Computed values

[HSE06 + spin-orbit coupling] ZnH2C4O4 (C2/c), holes: thermoelectric power at 600 K and a carrier density of 1e+18 cm⁻³ = 777 μV/K, thermoelectric power at 600 K and a carrier density of 1e+19 cm⁻³ = 579 μV/K, thermoelectric power at 600 K and a carrier density of 1e+20 cm⁻³ = 381 μV/K, thermoelectric power at 600 K and a carrier density of 1e+21 cm⁻³ = 186 μV/K
[r2SCAN+D3(BJ)] triclinic C6H10INO2 (No. 2): E_f = -0.4 eV per atom